Crystal & Space group & Case & Theory & Remark & Result \\
\hline
Pd$_6$PtBi$_2$ & C2/m, monoclinic & - & r²SCAN & - & field gradient Vzz (Bi) -6.20 ×10²¹ V/m²; field gradient's asymmetry (Bi) 0.35; quadrupole coupling size (Bi) 63.2 MHz; highest NQR line (Bi) 10.4 MHz \\
SrPd$_6$Sb$_4$ & P$\bar{6}$m2, hexagonal & - & r²SCAN & - & field gradient Vzz (Sr) -2.51 ×10²¹ V/m²; field gradient's asymmetry (Sr) 0.00; quadrupole coupling size (Sr) 18.5 MHz; highest NQR line (Sr) 3.09 MHz \\
β-Si$_3$N$_4$ & - & substitutional hafnium impurity at the silicon site neighboring a substitutional carbon impurity at the silicon site & PBE0 & some electrons of C_Si–Hf_Si(-4) may be the host's own; C_Si–Hf_Si(-4) may not be converged; some electrons of Hf_Si(-2) may be the host's own & binding energy (positive if they attract) (C_Si(-2) + Hf_Si(-2) → C_Si–Hf_Si(-4)) 1.61 eV \\
ZnGeAsP & Cc & Ge on Zn's site & r2SCAN with HSE06 band edges & further charges may be stable & zero phonon line (hole capture at charge +1) 0.92 eV; relaxation energy (hole capture at charge +1) 0.16 eV; mean phonon energy (hole capture at charge +1) 28 meV; lower bound on the Huang Rhys factor (hole capture at charge +1) 5.7; classical barrier to nonradiative capture (hole capture at charge +1) 0.93 eV; emission peak if radiative (hole capture at charge +1) 0.77 eV \\